Computed values

- ordered Na0.5Li0.5BaAs (space group P-62m): CHGNet 0.3.0 (machine-learned potential) unit cell volume (18 atoms) 524.4 Å³
- Ca2PdAgP2 (space group P-6m2): MS1 unit cell volume (6 atoms) 124.3 Å³, volume per atom 20.71 Å³
- Cr6AlGa2C3 (space group C2/m): MACE-MPA-0 (machine-learned potential) volume of the conventional unit cell 265.6 Å³, number of atoms in the cell 24
- Co4As3PSeS3 (space group R3): GGA-PBEsol unit cell volume (hexagonal axes) 500.3 Å³, number of formula units Z 3, volume per atom 13.90 Å³
- PdPt3Au2Zn2 (space group I4mm): PET-OMat-S (machine-learned potential) unit cell volume 249.8 Å³, number of atoms in the cell 16
- In2Ge3Sb2 (space group Pc): r²SCAN+rVV10 volume of the conventional unit cell (56 atoms) 1642 Å³, volume per atom 29.33 Å³
- CaSc2Ru (space group P4/mmm): HSE conventional cell volume 96.45 Å³, number of formula units Z 1
- NiAlSi (space group I4/mmm): r²SCAN unit-cell volume (Z = 4) 165.0 Å³
- Nd2Cr2GeS8 (space group Cmc21): GGA-PBE cell volume V 1106 Å³, number of formula units Z 4
- TlYTe2O8 (space group C2/c): r²SCAN unit-cell volume 640.3 Å³, number of formula units Z 4
- Cd3HgS2Se2 (space group R3m): r²SCAN+D3(BJ)-ATM unit cell volume (hexagonal axes) 645.8 Å³, number of formula units Z 3
- InBi (space group P4/nmm): WC unit cell volume (4 atoms) 120.1 Å³